Computed values

At the DFT-r2SCAN level, Li2Fe3Ni9Si4P3 (P-6) shows a magnetic moment of 6.35 μB per formula unit.
According to DFT-PBEsol, MnPtGe (P6_3/mmc) has a magnetic moment of 3.42 μB per formula unit.